{"compound": "Na", "space_group": "Im-3m", "system": "at 2 GPa", "method": "r²SCAN", "electron-phonon interaction constant lambda": 0.115, "mean free path l_e of conduction electrons at 300 K [nm]": 62.42, "experiment": "Na (Im-3m) at ambient pressure: electron–phonon coupling constant = 0.16 (recommended thermodynamic lambda)"}